With r2SCAN, we obtain for δ-tungsten mononitride (applied [1-100]–[11-20] shear of +5.4%) an electronic density of states near the Fermi level (within about 0.2 eV) of 0.510 states/eV per atom, an avg. Fermi velocity vF of 7.119 10⁵ m/s, an elastic strain energy of 23.24 meV/atom and a shear stress σs of 13.06 GPa.
With r2SCAN+rVV10, we obtain for C₁₄H₂₁NO₃Si in P-1 an effective mass mn* for electrons 2° away from [110] of 4.2 m₀ and an effective mass mn* for electrons 10° away from [1−10] of 34 m₀.
Calculations on cubic AlAs(110)/cubic KBr(110) with r2SCAN+rVV10 with HSE06 band edges yield a VBM of AlAs relative to KBr of 2.07 eV and a CBM of AlAs relative to KBr of -1.47 eV.
Calculations on Ca₇In₁₀ intermetallic in R-3m with r2SCAN yield an average net Bader charge per Ca atom of 1.31 e and an average net Bader charge per In atom of -0.92 e.